Q: What does AM05 give for Ni₄PtFe₅ [#47] (remark: another spin order may be lower)?
A: The total magnetic moment per formula unit is 16.41 μB.

Q: What does r²SCAN give for Th₂GeO₂ [#164]?
A: The total magnetic moment per formula unit is 0.00 μB.

Task: estimate the r²SCAN result for RuMoHf [#11].
Answer: total magnetic moment per formula unit 0.00 μB

Q: What does HSE06 give for PdNiK₂F₆ [#123]?
A: The total magnetic moment per formula unit is 0.00 μB.

Task: estimate the mBEEF result for MoLa₄SeS₂Te₈ [#8] (remark: another spin order may be lower).
Answer: total magnetic moment per formula unit 1.54 μB

Task: estimate the r²SCAN result for Cr₃AgF₁₀ [#186] (remark: another spin order may be lower).
Answer: total magnetic moment per formula unit 9.00 μB

Q: What does HSE06 give for Ni₃LiO₄ [#98]?
A: The total magnetic moment per formula unit is 1.00 μB.

Q: What does r2SCAN+U give for CrF₃ [#167]?
A: The total magnetic moment per formula unit is 0.00 μB.

Task: estimate the HSE06 result for IrCa₄O₆ [#167] (remark: the magnetic order is undecided).
Answer: total magnetic moment per formula unit 1.00 μB

Task: estimate the r2SCAN+rVV10 result for CdPbCaF₆ [#164].
Answer: total magnetic moment per formula unit 0.00 μB

Task: estimate the PBE result for VCo3 [I4/mmm] (remark: another spin order may be lower).
Answer: total magnetic moment per formula unit 1.97 μB

Task: estimate the r2SCAN+rVV10 result for TmTe₅ [#63] (remark: 4f moments left out).
Answer: total magnetic moment per formula unit 0.00 μB

Task: estimate the r²SCAN result for RhTi5S10 [P-1].
Answer: total magnetic moment per formula unit 0.00 μB

Q: What does r2SCAN+rVV10 give for KTlC₂O₆ [#148]?
A: The total magnetic moment per formula unit is 0.00 μB.

Q: What does optB88-vdW give for rock-salt UN?
A: The total magnetic moment per formula unit is 1.3 μB.

Q: What does PBEsol+SOC give for CuNpRbS₃ [#63]?
A: The total magnetic moment per formula unit is 2.64 μB.

Q: What does LDA give for Cr₂CaAs₂ [#164] (remark: not the ground state; doubtful: it relaxed to a cell whose proportions differ from the given one's by over 8%)?
A: The total magnetic moment per formula unit is 0.96 μB.

Q: What does PBE give for CrTlIn2 [P42/mnm]?
A: The total magnetic moment per formula unit is 0.00 μB.

Task: estimate the r2SCAN+U result for Mn₃Li₅O₈ [#10] (remark: the magnetic order is undecided).
Answer: total magnetic moment per formula unit 10.00 μB

Task: estimate the r2SCAN+rVV10 result for Ba(OH)Cl·2H2O [Amm2].
Answer: total magnetic moment per formula unit 0.00 μB

Task: estimate the r2SCAN+rVV10 result for Ir₄NdB₄ [#86] (remark: 4f moments left out).
Answer: total magnetic moment per formula unit 0.00 μB

Task: estimate the r2SCAN+U result for VNbF₆ [#2].
Answer: total magnetic moment per formula unit 4.0 μB

Task: estimate the rev-vdW-DF2 result for Mo₃Nb₄TiTe [#129].
Answer: total magnetic moment per formula unit 0.00 μB

Task: estimate the HSEsol result for ZnCd₃S₄ [#215].
Answer: total magnetic moment per formula unit 0.00 μB